{"compound": "tetragonal SrB2C2", "space_group": "I4/mcm, no. 140", "method": "HSE06", "theoretical band gap [eV]": 0.87}
{"compound": "TlNpNbO6", "space_group": "P-31c", "method": "r2SCAN+U", "theoretical band gap [eV]": 1.81}
{"compound": "monoclinic BeNaAgSiSe4", "space_group": "C2, no. 5", "method": "HSE12s", "theoretical band gap [eV]": 2.12}
{"compound": "monoclinic RbPb2Cl5", "space_group": "P21/c, no. 14", "system": "on the r2SCAN+rVV10 structure", "method": "G₀W₀@HSE06", "theoretical band gap [eV]": 5.82, "experimental value": "band gap 4.83 eV (monoclinic)"}
{"compound": "orthorhombic K2PdI2Br2", "space_group": "Pmm2, no. 25", "method": "HSE06", "theoretical band gap [eV]": 1.70}
{"compound": "YScZr", "space_group": "P3m1", "method": "HSE06", "theoretical band gap [eV]": 0.00}
{"compound": "tetragonal YAlSi", "space_group": "I41md, no. 109", "system": "(110) face, 7.2 Å film", "method": "HSE06", "theoretical band gap [eV]": 0.00}
{"compound": "tetragonal Rb2ThI5Br", "space_group": "I4mm, no. 107", "method": "HSE06", "theoretical band gap [eV]": 3.78}
{"compound": "rhombohedral NiMn3O8", "space_group": "R-3m, no. 166", "method": "HSE06", "theoretical band gap [eV]": 2.52}
{"compound": "trigonal Sr2CaO3", "space_group": "P-3m1, no. 164", "method": "HSE06", "theoretical band gap [eV]": 4.85}
{"compound": "tetragonal Sc3Rh2Pt", "space_group": "P4/mmm, no. 123", "method": "PBEsol+DMFT", "theoretical band gap [eV]": 0.00}
{"compound": "rhombohedral Pb3ZnSe2Te2", "space_group": "R-3m, no. 166", "method": "HSE06", "theoretical band gap [eV]": 0.43}
{"compound": "orthorhombic CuAsS2", "space_group": "Pnma, no. 62", "system": "on the lattice of CuSbS2", "method": "HSE06", "theoretical band gap [eV]": 0.51}
{"compound": "C22H24CuN14O6", "space_group": "P-1", "method": "r2SCAN+rVV10", "theoretical band gap [eV]": 1.90}
{"compound": "rhombohedral ScLiS2", "space_group": "R-3m, no. 166", "method": "HSE06", "theoretical band gap [eV]": 2.85}
{"compound": "monoclinic MnTi5N6", "space_group": "C2/m, no. 12", "method": "HSE06", "theoretical band gap [eV]": 0.00}